DFT results

Q: What does r2SCAN give for MoSi2-type AlAu2 (uniaxially strained by -0.8% along [110])?
A: The lowest zone-centre optic mode frequency (negative when imaginary) is 83.25 cm-1.